Calculated properties

| Formula | Space group | Case | Theory | Vacuum work function [eV] |
|---|---|---|---|---|
| AuIr₂La₃Mg₃(10-10) surface | P-62m, hexagonal | thickness t = 19.6 Å | HISS | 2.43 |